Computed values

Compound  Symmetry  Functional  Y 4d contribution to N(EF) in states per eV per Y atom  Cu 3d contribution to N(EF) in states per eV per Cu atom  Zn 3d contribution to N(EF) in states per eV per Zn atom
Y8CuZn2  C2/m  r2SCAN meta-GGA  0.72  0.17  0.011